Simulation summary

According to r2SCAN meta-GGA, the (0001) surface plane of YIr₃Ga₂ [No. 191] (top layer YGa₂, then 3 Ir and, on the other side, top layer 3 Ir, then YGa₂) has a surface energy averaged over both terminations of 2.09 J/m² and a mean tensile surface stress averaged over in-plane directions of 2.9 N/m.

At the r2SCAN meta-GGA level, the (110) surface plane of CaMn₄Al₈ [No. 139] (top layer CaMn₂, then 2 Al, 2 Al and 2 Mn and, on the other side, top layer 2 Al, then 2 Al and 2 Mn) shows a surface energy averaged over both terminations of 1.49 J/m² and a mean tensile surface stress averaged over in-plane directions of 0.6 N/m.

At the r2SCAN meta-GGA level, the (111) surface plane of DyCu₄Ag [No. 216] (top layer Ag, then Cu and, on the other side, top layer 3 Cu, then Dy) shows a surface energy averaged over both terminations of 1.52 J/m² and a mean tensile surface stress averaged over in-plane directions of 0.7 N/m.

At the r2SCAN meta-GGA level, the (111) surface of SrIn [Fdd2] (ending in half a plane of In over Sr and, on the other side, ending in half a plane of In over Sr and In) shows a surface energy averaged over both terminations of 0.62 J/m² and a mean tensile surface stress averaged over in-plane directions of 0.4 N/m.

According to r2SCAN meta-GGA, the (100) surface plane of β-TiFeH [No. 51] (top layer TiFe, then H and, on the other side, top layer H, then TiFe) has a surface energy averaged over both terminations of 2.11 J/m² and a mean tensile surface stress averaged over in-plane directions of 1.7 N/m.

At the r2SCAN meta-GGA level, the (211) surface plane of filled skutterudite LaRu₄As₁₂ (top layer As, then LaRu₂ and, on the other side, top layer As, then As and As) shows a surface energy averaged over both terminations of 1.42 J/m² and a mean tensile surface stress averaged over in-plane directions of 0.4 N/m.

According to r2SCAN meta-GGA, the (001) surface of NdRu2P2 [I4/mmm] (ending in P over 2 Ru and, on the other side, ending in Nd over P) has a surface energy averaged over both terminations of 1.11 J/m² and a mean tensile surface stress averaged over in-plane directions of -0.1 N/m.

At the r2SCAN meta-GGA level, the (0001) surface plane of Ba₃Ta₆Si₄O₂₆ [No. 189] (top layer 6 O, then 3 Ta and, on the other side, top layer Ba₃O₃, then 6 O) shows a surface energy averaged over both terminations of 1.14 J/m², an occupied surface-state energy referenced to the valence band top of 1.39 eV and a mean tensile surface stress averaged over in-plane directions of 1.7 N/m.

According to r2SCAN meta-GGA, the (021) surface plane of Mg₅Pd₆Si [No. 65] (top layer half a layer of Pd, then Mg and, on the other side, top layer half a layer of Pd, then Mg, Pd and Mg) has a surface energy averaged over both terminations of 1.34 J/m² and a mean tensile surface stress averaged over in-plane directions of 1.3 N/m.

At the r2SCAN meta-GGA level, the (001) surface plane of Sr₅Sn₃ [No. 140] (top layer Sn, then 2 Sr and, on the other side, top layer 2 Sr, then SrSn₂) shows a surface energy averaged over both terminations of 0.77 J/m² and a mean tensile surface stress averaged over in-plane directions of -0.4 N/m.

According to r2SCAN meta-GGA, the (111) surface of quaternary Heusler CrFeCoGa [F-43m] (ending in half a plane of Fe over Cr and, on the other side, ending in half a plane of Fe over Ga) has a surface energy averaged over both terminations of 2.48 J/m² and a mean tensile surface stress averaged over in-plane directions of 1.3 N/m.

At the r2SCAN meta-GGA level, the (011) surface plane of Fe₇Co [No. 71] (top layer Fe, then Co and, on the other side, top layer Fe, then Fe, Fe, Fe, Fe, Fe and Co) shows a surface energy averaged over both terminations of 2.63 J/m² and a mean tensile surface stress averaged over in-plane directions of 2.0 N/m.

At the r2SCAN meta-GGA level, the (001) surface plane of SrIrIn₆ [No. 51] (top layer Sr, then 2 In and, on the other side, top layer In, then 2 In) shows a surface energy averaged over both terminations of 0.83 J/m² and a mean tensile surface stress averaged over in-plane directions of 1.3 N/m.

According to r²SCAN+U, the (001) surface plane of aeschynite-type YCrWO₆ (top layer half a layer of YO₂, then O) has a surface energy averaged over both terminations of 1.51 J/m², an occupied surface-state energy referenced to the valence band top of 1.05 eV and a mean tensile surface stress averaged over in-plane directions of 0.5 N/m.

According to r2SCAN meta-GGA, the (101̄) surface plane of Ba₂BiO₄ [No. 1] (top layer half a layer of BiO₂, then Ba) has a surface energy averaged over both terminations of 0.50 J/m² and a mean tensile surface stress averaged over in-plane directions of 0.9 N/m.

At the r2SCAN meta-GGA level, the (101̄1) surface plane of LaMg₂ [No. 194] (top layer 2 Mg, then Mg and, on the other side, top layer La, then LaMg) shows a surface energy averaged over both terminations of 0.89 J/m² and a mean tensile surface stress averaged over in-plane directions of 0.5 N/m.